DFT results

With r2SCAN, we obtain for monoclinic NiP2 (C2/c) a unit cell volume (12 atoms) of 176.8 Å³ and a volume per atom of 14.73 Å³.
Calculations on Au2VCS (P-6m2) with PBE yield a unit cell volume of 86.03 Å³ and a number of formula units Z of 1.
With r²SCAN+SOC, we obtain for Cu5Ge (C2/m) a unit cell volume (Z = 2) of 144.3 Å³.
Calculations on Ta2Li16N8O (R-3) with PBE yield a unit cell volume (hexagonal axes, Z = 3) of 788.9 Å³ and a volume per atom of 9.740 Å³.